DFT results

Crystal; Space group; Functional; Result
RbBa2Mn2F11; I4/mmm, No. 139; r²SCAN+U; energy of formation -3.39 eV/atom
LaNi2Pt3; P6/mmm, No. 191; r2SCAN; Curie Weiss temperature 2.8 K
Pca21 Bi2MoO6(120) on P3221 SiO2(10-10); -; r²SCAN+rVV10; shortest distance across 1.63 Å
Dy2CuGe4O12; P-1, No. 2; r2SCAN; "hole mass (at 18° from the normal to the bc plane) 2.5 m_e; hole mass (at 7° from the normal to the ab plane) 2.6 m_e; hole mass (at 16° from b) 23 m_e"